Simulation summary

compound & space group & system & method & remark & result \\
\hline
tetragonal perovskite strontium hafnate & - & V$_\text{Sr}$ defect & r2SCAN with HSE06 band edges & The perfect crystal gains by a distortion that a defect or a carrier set off in another calculation, so it is probably unstable at 0 K, and these numbers are for the undistorted form & emission FWHM at 300 K for electron capture in charge state -1 0.68 eV \\
ZnIn2SnP4 & I-42m & In vacancy & r2SCAN with HSE06 band edges & - & free-to-bound emission linewidth at 300 K (hole capture in charge state -3) 0.20 eV \\